With r²SCAN, we obtain for Ge1 S4 Zn2 (I-4, tetragonal) a V/N of 20.7 Å³/atom.